Simulation summary

Calculations on NbAlK2O5 (P6_3/mmc, No. 194) with r2SCAN yield an energy of formation of -2.77 eV per atom. Calculations on LaLiGe (P6_3/mmc, No. 194) with r2SCAN yield an energy of formation of -0.77 eV per atom. Calculations on Ta2Te3 (C2/m, No. 12) with rev-vdW-DF2 yield an energy of formation of -0.33 eV per atom. With r2SCAN+rVV10, we obtain for Cd4TlAsSe4 (R3m, No. 160) (NSP calculation) an energy of formation of -0.55 eV per atom.